Computed values

compound; space group; method; result
Zr5Ge3O16; I-4; r2SCAN; "density ρ 5.97 g cm⁻³; formation energy with respect to competing phases 21 meV atom⁻¹; crystal binding energy relative to isolated atoms 6.58 eV per atom"
orthorhombic Ca3MnN4; Pnma, #62; r2SCAN; density ρ 3.59 g cm⁻³